{"formula": "EuCuAs", "sg": "P6_3/mmc, hexagonal", "xc": "r²SCAN", "Eu RMS displacement per axis at 298 K [Å]": 0.089, "Cu RMS displacement per axis at 298 K [Å]": 0.096, "As RMS displacement per axis at 298 K [Å]": 0.086}
{"formula": "TaHfS3Se", "sg": "P3m1, trigonal", "xc": "HSE", "computed energy band gap [eV]": 0.0}